DFT results

| Compound | Symmetry | Theory | Real part of the dielectric function at 633 nm | Imaginary part of the dielectric constant at a wavelength of 633 nm |
|---|---|---|---|---|
| tetragonal Ga4ZnAg3Sr2 | P-4m2 | DFT (r2SCAN) | -13 | 13 |
| tetragonal NiMn2Si | I-4m2 | DFT (r2SCAN) | 3.7 | 22 |
| Ca2Ag2In | C2/c | DFT (r2SCAN) | -12 | 12 |
| trigonal Cu8ZrSc3 | P3m1 | DFT (r2SCAN) | -4.9 | 15 |
| rhombohedral Pt3La | R-3m | DFT (r2SCAN) | -2.2 | 26 |
| tetragonal AlW2B2 | P4/mbm | DFT (r2SCAN) | 13 | 13 |
| rhombohedral AgPtMgBa | R3m | DFT (r2SCAN) | -6.6 | 12 |
| orthorhombic Sn2Pd5 | Cccm | DFT (r2SCAN) | -6.9 | 18 |